First-principles data

r2SCAN with HSE06 band edges gives a missing H atom (V_H) in KSrCoH6 (F-43m, cubic) a unpaired electrons (charge +1) of 0.00 and a unpaired electrons (charge 0) of 1.